Calculated properties

| crystal | symmetry | functional | theoretical bandgap energy [eV] | experimental value |
|---|---|---|---|---|
| TiW3B4 | Pmm2 | optB88-vdW | 0.00 | - |
| cubic CeO2 | - | HSE06 | 3.52 | band gap 3.2 eV (bulk) |